Simulation summary

Ge4Sn2S4TeSe (Cm, No. 8), biaxially strained by -1.5% in the (001) plane by r2SCAN (remark: doubtful: it relaxed to a cell whose proportions differ from the given one's by over 8%) → theoretical energy band gap 0.12 eV
Sr4Ba (R-3m, No. 166) by r2SCAN → theoretical energy band gap 0.00 eV